Calculated properties

| crystal | symmetry | functional | result |
|---|---|---|---|
| Ti3Fe3N | Fd-3m, #227 | r2SCAN | plasma frequency ω_p 1.61 eV; root mean square (RMS) electron velocity on the Fermi surface 1.58 ×10⁵ m/s; interconnect figure of merit ρλ 35.3 ×10⁻¹⁶ Ω m²; transport spin polarization 45 % |
| Sr3Rh3Zn | Cmcm, #63 | r2SCAN | average volume per atom 23.6 Å³ per atom |